{"compound": "intermetallic ZrPt6Cu", "space_group": "P4/mmm, #123", "system": "pressure: 8 GPa", "method": "optPBE-vdW", "DOS within ~0.2 eV of EF [states/eV per atom]": 0.837}
{"compound": "intermetallic CoSn2", "space_group": "I4/mcm, #140", "system": "biaxial ε∥ = +0.8%, (100) plane", "method": "vdW-DF2", "DOS within ~0.2 eV of EF [states/eV per atom]": 0.733, "E(ε) − E(0) [meV/atom]": 1.256, "avg. in-plane stress (+ = tension) [GPa]": 1.050}
{"compound": "B2 MnPd", "method": "WC", "remark": "not the ground state", "DOS within ~0.2 eV of EF [states/eV per atom]": 0.581, "spin polarization near the Fermi level [%]": -54.56, "max. atomic spin moment ms [μ_B]": 3.780, "lab value": "MnPd (CuAuI type, P4/mmm): ordered moment 4.4 μB (for Mn, 298 K, neutron diffraction)"}
{"compound": "barium iridium nitride Ba2IrN6", "space_group": "Fm-3m, #225", "system": "constrained to the Ba2IrO6 lattice", "method": "r2SCAN meta-GGA", "DOS within ~0.2 eV of EF [states/eV per atom]": 1.230}